Simulation summary

La₃Si₃Sb (space group #12) by DFT-r2SCAN → E_f -0.92 eV per atom
HfInGa₂ (space group #119) by DFT-r2SCAN → E_f -0.34 eV per atom
MgSiP₂ (space group #14) by DFT-r2SCAN → E_f -0.36 eV per atom
Hf₂SnO₅ (space group #62) by r²SCAN+rVV10 → E_f -3.19 eV per atom
Y3CuZn2 (space group Cmmm) by DFT-r2SCAN → E_f -0.33 eV per atom
CrO(SeO₄) (space group #2) by DFT-r2SCAN → E_f -1.21 eV per atom
AgC₆F₅ (space group #63) by r²SCAN+rVV10 → E_f -0.67 eV per atom
Nb₅Co₆Pt (space group #71) by DFT (LDA) (remark: doubtful: it includes the strain energy of another functional's geometry) → E_f -0.18 eV per atom
CsYHgSe₃ (space group #63) by DFT-PBEsol → E_f -1.26 eV per atom
La₂Y₃Si₃C (space group #193) by DFT-r2SCAN → E_f -0.63 eV per atom
Y₁₂Fe₆Al (space group #204) by DFT-r2SCAN → E_f 0.03 eV per atom
CsPdO6Br (space group P312) by DFT-r2SCAN → E_f -0.32 eV per atom